Computed values

crystal  space group  case  method  energy of formation [eV per atom]
PuBrF2  Cmcm  -  r²SCAN+U  -3.5
BaSrNi2Sn2  P21/m  2/2 superlattice  PBEsol  -0.5
TlPbNpBr6  P-31c  -  r²SCAN+U  -1.4
ZrB2C  R-3m  -  LDA  -0.4
Ba3Ge2Bi2  Immm  -  r²SCAN+rVV10  -0.8
CaRu2O6  P-31m  -  r2SCAN  -1.7
Ti4AuZn3  Pmma  -  r2SCAN  -0.3
RbTlCaI4  I4mm  -  r²SCAN+rVV10  -1.4
BiSb  R3m  -  r²SCAN+D4  0.0
Ra3CdGe2O8  P-3m1  -  r2SCAN  -2.4
GaSiTe  P-3m1  -  r²SCAN+D4  -0.3
Y6Sb5  C2/m  -  r2SCAN  -1.2
NaYV2O6  Pmn21  -  r2SCAN  -2.9
MnV4S8  F-43m  -  r2SCAN  -1.1
RuRhAu2  I-4m2  -  RPA@r²SCAN  0.3
HfZrTiTe6  P3m1  -  rVV10  -0.7